DFT-r2SCAN predicts that Ge5S2Se3 (C2/m) has a cell volume of 422.1 Å³, a number of atoms in the cell of 20 and a volume per atom of 21.11 Å³. r2SCAN+rVV10 gives triclinic HgI<sub>3</sub>Cl (P1) a unit cell volume (5 atoms) of 180.3 Å³. DFT-r2SCAN predicts that orthorhombic ZrTi<sub>5</sub>Ge<sub>3</sub> (Amm2) has a volume of the conventional unit cell of 307.5 Å³ and a number of atoms in the cell of 18. PET-MAD-S 1.6 (machine-learned potential) gives monoclinic Sb<sub>3</sub>Te<sub>2</sub> (C2/m) (remark: doubtful) a cell volume V (Z = 2) of 315.4 Å³. DFT-PBEsol gives tetragonal CsRbGe<sub>2</sub>Cl<sub>6</sub> (P4/mmm) a cell volume (10 atoms) of 280.5 Å³. DFT-PBEsol predicts that Ga2NAs (C2/m) has a unit cell volume (Z = 4) of 267.1 Å³ and a volume per atom of 16.70 Å³. DFT-PBE gives orthorhombic CoNiAl<sub>2</sub> (Pmmm) a volume of the unit cell of 47.60 Å³ and a number of formula units Z of 1. DFT-PBEsol predicts that Zn3SeTe2 (I-4m2) has a unit-cell volume (Z = 2) of 312.5 Å³. DFT-r2SCAN predicts that tetragonal Ca<sub>2</sub>MgRh<sub>4</sub>As<sub>3</sub> (P-4m2) has a volume of the conventional unit cell of 178.2 Å³, a number of formula units Z of 1 and a volume per atom of 17.82 Å³. DFT-PBEsol predicts that Ta8Ni3Pt (Ibam) has a cell volume V of 755.9 Å³ and a number of atoms in the cell of 48. PET-OMAD-S (machine-learned potential) predicts that Li2PtSb (F-43m) has a cell volume of 247.4 Å³, a number of atoms in the cell of 16 and a volume per atom of 15.46 Å³. DFT-PBEsol gives monoclinic SnSiGe<sub>2</sub>S<sub>8</sub> (C2) a cell volume (24 atoms) of 564.6 Å³ and a volume per atom of 23.53 Å³. DFT-PBEsol gives zinc-blende AlAs (F-43m) a cell volume V of 183.4 Å³ and a number of formula units Z of 4. DFT-r2SCAN gives hexagonal LaPd<sub>6</sub>Sb<sub>4</sub> (P-6m2) a cell volume V (11 atoms) of 218.2 Å³ and a volume per atom of 19.84 Å³. DFT-r2SCAN gives tetragonal NaIr<sub>5</sub>P<sub>3</sub> (P4/nmm) a unit cell volume (18 atoms) of 276.3 Å³ and a volume per atom of 15.35 Å³. SevenNet-l3i5 (machine-learned potential) predicts that TlCuAl2O4 (P-6m2) has a cell volume of 94.45 Å³ and a number of formula units Z of 1.